Simulation summary

Crystal	Symmetry	Case	lab value	Method	Remark	Result
C<sub>16</sub>H<sub>13</sub>ClO<sub>2</sub>S	P-1, No. 2	vacancy on the Cl sublattice (V<sub>Cl</sub>)	-	r²SCAN+rVV10 with HSE06 band edges	further charges may be stable	zero phonon line (hole capture at charge -1) 3.17 eV; relaxation energy (hole capture at charge -1) 0.62 eV; mean phonon energy (hole capture at charge -1) 99 meV; emission peak if radiative (hole capture at charge -1) 2.55 eV; emission width at 300 K (hole capture at charge -1) 0.60 eV
Y<sub>2</sub>CrPt<sub>3</sub>Ge<sub>4</sub>	P-4m2, No. 115	-	-	DFT-r2SCAN	-	nearest neighbours (Pt–Ge) 2.45 Å; nearest neighbours (Cr–Ge) 2.55 Å; nearest neighbours (Y–Ge) 3.12 Å
CaAu<sub>4</sub>Zn<sub>2</sub>Ga	R-3m, No. 166	-	-	DFT-r2SCAN	-	plasma frequency 6.39 eV; rms Fermi velocity 9.47 ×10⁵ m/s; resistivity times mean free path 11.9 ×10⁻¹⁶ Ω m²; lowest plasma frequency 5.15 eV; highest plasma frequency 6.93 eV; resistivity times mean free path along best axis 10.4 ×10⁻¹⁶ Ω m²
La<sub>2</sub>GeTe	R-3m, No. 166	-	-	r²SCAN+rVV10	-	field gradient Vzz (La) 0.33 ×10²¹ V/m²; field gradient's asymmetry (La) 0.00; quadrupole coupling size (La) 1.65 MHz; highest NQR line (La) 0.354 MHz; field gradient Vzz (Ge) 1.16 ×10²¹ V/m²; field gradient's asymmetry (Ge) 0.00
Na<sub>3</sub>LiTh<sub>2</sub>S<sub>6</sub>	C2/m, No. 12	-	-	DFT-r2SCAN	-	mean Bader basin volume (Na) 9.6 Å³; mean Bader basin volume (Li) 4.4 Å³; mean Bader basin volume (Th) 20.6 Å³; mean Bader basin volume (S) 35.2 Å³
BaCaZnAs<sub>2</sub>	Cmc2<sub>1</sub>, No. 36	-	-	r²SCAN+rVV10	-	rms displacement at 298 K (Ba, a) 0.098 Å; rms displacement at 298 K (Ba, b) 0.096 Å; rms displacement at 298 K (Ba, c) 0.127 Å; rms displacement at 298 K (Ca, a) 0.094 Å; rms displacement at 298 K (Ca, b) 0.108 Å; rms displacement at 298 K (Ca, c) 0.089 Å
InBSb<sub>2</sub>	R3m, No. 160	-	-	PET-OMat-S (machine-learned potential)	-	volume 26.0 Å³ per atom
Pt<sub>2</sub>CuAl	I4/mmm, No. 139	neutral vacancy on the Pt sublattice (V<sub>Pt</sub>), 32-atom supercell, referenced to the pure elements	-	DFT-r2SCAN	-	formation energy 1.94 eV
hafnon (HfSiO<sub>4</sub>)	-	substitutional Ta impurity at the Si site (Ta<sub>Si</sub>)	-	DD-RSH-CAM	-	transition level above valence band (+1/0) 6.12 eV; transition level below conduction band (+1/0) 2.80 eV; transition level above valence band (-2/-3) 7.85 eV; transition level below conduction band (-2/-3) 1.06 eV
polar orthorhombic ZrO<sub>2</sub>(100) covered by NiSi(001)	-	-	-	r²SCAN+rVV10	this method failed a lab check: work of separation	work of separation 1.61 J/m²
K<sub>2</sub>CaHgCl<sub>6</sub>	R3, No. 146	-	-	DFT-HSE06	-	theoretical least direct gap 4.42 eV; theoretical band gap with spin-orbit coupling 4.17 eV; theoretical least direct gap with spin-orbit coupling 4.39 eV
TlRu(SO<sub>4</sub>)<sub>2</sub>	C2/m, No. 12	-	-	r²SCAN shifted to the HSE06 gap	-	refractive index at long wavelengths 1.83; electronic permittivity 3.36; refractive index at 589 nm 1.88; birefringence at long wavelengths 0.116; birefringence at 589 nm 0.164; onset of direct absorption at 1 per μm 2.78 eV
Hf<sub>3</sub>O<sub>3</sub>N<sub>2</sub>	Cmcm, No. 63	-	-	DFT-r2SCAN	-	electron Frohlich coupling 2.50; electron polaron binding 210 meV; electron polaron mass 2.4 m_e; hole Frohlich coupling 2.01; hole polaron binding 172 meV
I4/mmm MoSi2(001) on P21/c La2SiO5(010)	-	-	-	r²SCAN+rVV10	-	shortest distance across 1.66 Å; interface dipole 1.86 eV
MnPd<sub>2</sub>Ag	P4/mmm, No. 123	-	-	DFT-r2SCAN	-	states at the Fermi level 0.31 per eV per atom
Na<sub>2</sub>PbBr<sub>4</sub>	Cmmm, No. 65	-	-	r²SCAN+rVV10	-	energy above hull 25 meV/atom; cohesive energy 3.07 eV/atom; density 4.49 g/cm³; formation energy with spin-orbit coupling -1.414 eV/atom
Tl<sub>2</sub>RaS<sub>2</sub>	R-3m, No. 166	-	-	r²SCAN+rVV10	-	electrons per atom (filled shells, Tl 6s) 1.7; band centre from the valence band top (filled shells, Tl 6s) -4.72 eV; electrons per atom (filled shells, Tl 6p) 1.2; electrons per atom (filled shells, S 3p) 5.0; band centre from the valence band top (filled shells, S 3p) -1.84 eV
Cs<sub>3</sub>Ag<sub>2</sub>ScF<sub>9</sub>	P-3m1, No. 164	-	-	DFT-r2SCAN	-	field gradient Vzz (Ag) -0.18 ×10²¹ V/m²; field gradient's asymmetry (Ag) 0.00; field gradient Vzz (Sc) 0.30 ×10²¹ V/m²; field gradient's asymmetry (Sc) 0.00; quadrupole coupling size (Sc) 1.59 MHz; highest NQR line (Sc) 0.341 MHz
Fe-langasite Sr<sub>3</sub>Fe<sub>3</sub>NbSi<sub>2</sub>O<sub>14</sub>	-	T = 300 K	-	r²SCAN+U	-	frequency below which heat is carried in 100 nm grains (50%) 77 cm-1; frequency below which heat is carried in 100 nm grains (90%) 315 cm-1
ZnTe(100) covered by AlTi<sub>4</sub>N<sub>3</sub>(0001)	-	-	-	r²SCAN+rVV10	this method failed a lab check: work of separation	work of separation 2.23 J/m²
an amorphous solid of 50.4% CaO, 27.3% Al2O3, 9.2% BaO, 2.2% Y2O3, 4.8% B2O3, 6.2% MgO by moles	-	-	-	r²SCAN+rVV10	a learned potential made the glass	electronic dielectric constant 2.97; static dielectric constant 11.1
LiPtIn2	Fm-3m	-	-	r²SCAN+rVV10	-	formation energy -0.59 eV per atom
GaAsO<sub>4</sub>	C222<sub>1</sub>, No. 20	-	GaAsO4 (hexagonal, P3121): density 4.2 g/cm³ (calculated from X-ray cell)	DFT-r2SCAN	-	energy above hull 13 meV/atom; cohesive energy 4.48 eV/atom; density 3.90 g/cm³
tetragonal ZrO<sub>2</sub>	-	vacancy on the O sublattice (V<sub>O</sub>)	-	r²SCAN with HSE06 band edges	further charges may be stable	emission width at 300 K (hole capture at charge 0) 0.61 eV